Simulation summary

We ran r²SCAN with HSE06 band edges on the Cu_{i} defect in Y2(CN2)3 (yttrium carbodiimide) (space group R-3c, #167) (remark: further charges may be stable) and found that its (+2/+1) level's depth below the conduction band minimum is 4.92 eV, its (+1/-1) level relative to the valence band maximum is 3.76 eV and its (+1/-1) level's depth below the conduction band minimum is 1.47 eV.
When the V_{Mg} defect in BaMgO2 (space group Cmcm, #63) is calculated with HSE06, the (+3/+2) level's depth below the conduction band minimum is 4.48 eV, the (+2/+1) level relative to the valence band maximum is 0.59 eV and the (+2/+1) level's depth below the conduction band minimum is 4.10 eV.
When the As_{O} defect in Ba3(BO3)As (space group P63/mmc, #194) is calculated with r²SCAN with HSE06 band edges, the (+2/+1) level's depth below the conduction band minimum is 2.26 eV, the (0/-1) level relative to the valence band maximum is 1.03 eV and the (0/-1) level's depth below the conduction band minimum is 1.26 eV.
We ran r²SCAN with HSE06 band edges on the La_{Ba} defect in tetragonal barium titanate (space group P4mm, #99) (remark: further charges may be stable; By its imaginary polar vibration the perfect crystal would distort at 0 K, and these numbers are for the undistorted form) and found that its (+1/0) level's depth below the conduction band minimum is 0.00 eV.